DFT results

When Mo₂FeGaN [P4/mmm] is calculated with r²SCAN + spin-orbit coupling, the spin magnetisation is 0.28 T.

We ran r2SCAN on CeGdO₂Te [I4mm] and found that its electrons per atom (filled shells, Te 5p) is 4.7 and its band centre from the valence band top (filled shells, Te 5p) is -2.90 eV.

We ran r2SCAN on YMg8Ni4 [I4/mmm] and found that its bulk modulus is 70 GPa.

We ran r2SCAN on the (201) face of Sc₃ZrN₄ [Cmmm] (outermost layer Sc₃ZrN₄, subsurface Sc₃ZrN₄) and found that its work function is 2.26 eV.

We ran MACE-MPA-0 (machine-learned potential) on Co₉CuSn₂ [P3̄m1] and found that its elastic constant C44 is 35.64 GPa, its Poisson's ratio (Hill average) is 0.419, its longitudinal speed of sound in a polycrystal is 4.911 km/s, its transverse speed of sound in a polycrystal is 1.835 km/s and its elastic Debye temperature is 267.5 K.

We ran HSE06 + spin-orbit coupling on holes in Ag₂ZnSnTe₃S [Cm] and found that its Seebeck coefficient at 600 K (doping 1e+18 per cm³) is 397 μV/K, its Seebeck coefficient at 600 K (doping 1e+19 per cm³) is 365 μV/K, its Seebeck coefficient at 600 K (doping 1e+20 per cm³) is 204 μV/K and its Seebeck coefficient at 600 K (doping 1e+21 per cm³) is 85 μV/K.

We ran vdW-DF-C09 on Y₁₀BC [P2₁/m] (2 + 2 superlattice) and found that its density of states within about 0.4 eV of the Fermi level is 1.403 states/eV per atom.

When AgCuIn₂Te₄ [I4̄] is calculated with r²SCAN+rVV10, the distance to the next valence band is 0.00 eV.

We ran r²SCAN+rVV10 on the (0001) face of NbBS [R3̄m] (outermost layer S, subsurface Nb) and found that its outer atoms move out from slab middle (S) is 0.00 Å.

We ran HSE06 on NaMnSb [P4/nmm] and found that its volume is 27.2 Å³/atom.

We ran r2SCAN on Ca₄Co₂NiC₅ [C2/m] (remark: metallic, and in good metals electrons carry most of the heat) and found that its bulk over shear modulus is 2.39, its longitudinal sound speed is 6.16 km/s, its transverse sound speed is 3.19 km/s, its mean sound speed is 3.58 km/s, its Debye temperature is 427 K and its minimum lattice thermal conductivity is 1.1 W/(m K).

We ran HSE06 on LaFe₂Ga [P6₃/mmc] and found that its elastic constant C13 is 31.16 GPa, its elastic constant C33 is 97.36 GPa, its elastic constant C44 is 29.56 GPa, its largest spin moment on one atom is 2.943 μB, its Poisson's ratio (Hill average) is 0.244 and its longitudinal speed of sound in a polycrystal is 4.393 km/s.